Simulation summary

At the r2SCAN+rVV10 level, C₆H₁₈N₄O₇S₂ in P-1 shows an effective mass of holes in the a direction of 13 m0.
According to r2SCAN+rVV10, Ba5Sb3F in I4/mcm has a Ba 5p PDOS per atom integrated over occupied states of 6.0, a VBM-referenced center of mass of the occupied Ba 5p partial DOS of -13.77 eV, a Sb 5s PDOS per atom integrated over occupied states of 1.8, a VBM-referenced center of mass of the occupied Sb 5s partial DOS of -8.01 eV, a Sb 5p PDOS per atom integrated over occupied states of 4.8 and a VBM-referenced center of mass of the occupied Sb 5p partial DOS of -1.20 eV.
According to r2SCAN+rVV10, amorphous B-Zr-Al-Si-O-N (cation ratio B:Zr:Al:Si = 66:16:13:5, N/(N+O) = 0.38) (remark: a learned potential made the glass) has a ⟨Z*⟩ of Al of 2.88 e, a ⟨Z*⟩ of B of 2.15 e, a ⟨Z*⟩ of N of -2.15 e, a ⟨Z*⟩ of O of -1.89 e, a ⟨Z*⟩ of Si of 3.38 e and a ⟨Z*⟩ of Zr of 4.60 e.
According to r2SCAN meta-GGA, AuIn₄RhY₂ in Amm2 has a calculated electronic band gap E_g with SOC included of 0.00 eV.
According to DD-RSH-CAM, Al on Mg's site in Mg2ZnSeS2 in Cmc21 (remark: further charges may be stable) has a (+1/-1) charge transition level above the VBM of 4.44 eV and a (+1/-1) charge transition level below the CBM of 0.26 eV.
According to r2SCAN meta-GGA, Heusler GaRu₂Ta in Fm-3m has a shear modulus G of 137 GPa and a Young's modulus of elasticity of 350 GPa.
At the r2SCAN meta-GGA level, AsO₅Te in C2/c shows a CIELAB lightness of 36, a redness (a*) of 6, a CIELAB b* (+ yellow, − blue) of -13 and a colour coordinate C* (CIELAB) of 14.
At the r2SCAN meta-GGA level, Ge₂In₅La₄ in P2/m shows a ΔE_f of -0.7 eV/atom.
According to r2SCAN meta-GGA, Ta4CoAs in P4/mcc has a reflectance at 450 nm of 55 %, a reflectance at 550 nm of 55 %, a reflectance at 633 nm of 56 % and a reflectance at 650 nm of 57 %.
According to HSE06 hybrid DFT, HfLi₂MgO₄ in I-4m2 has a calculated minimum direct band gap of 5.45 eV and a calculated electronic band gap E_g with SOC included of 5.25 eV.
At the r2SCAN meta-GGA level, Pt₅Rh₃ in I-4m2 shows an elastic tensor component C11 of 324 GPa, an elastic tensor component C12 of 191 GPa, an elastic tensor component C13 of 190 GPa, an elastic tensor component C33 of 332 GPa, an elastic tensor component C44 of 110 GPa and an elastic tensor component C66 of 122 GPa.
According to PET-OMAD-S (machine-learned potential), V2MoAl in Ama2 has a bulk elastic modulus of 176 GPa.
According to r2SCAN+U, CeF₆V in C2/m (remark: not an altermagnet) has a transport spin polarization for the optimal current direction of 0.00 %, a largest altermagnetic splitting between spin-up and spin-down bands of 0.00 eV and an average altermagnetic spin splitting of 0.000 eV.
At the HSE06+D3 level, monoclinic GaTe shows a ΔE_f of -0.4 eV/atom. Experiment gives GaTe (C2/m) a formation enthalpy of -78 kJ/mol (298 K, calorimetry).
According to HISS, BrClFH₃Pb in Pnma has a calculated bandgap energy of 4.7 eV.
According to r2SCAN+U, CuF₈Mn₃ in C2/m has a density of 4.20 g/cm3 and an energy relative to competing phases of 80 meV per atom.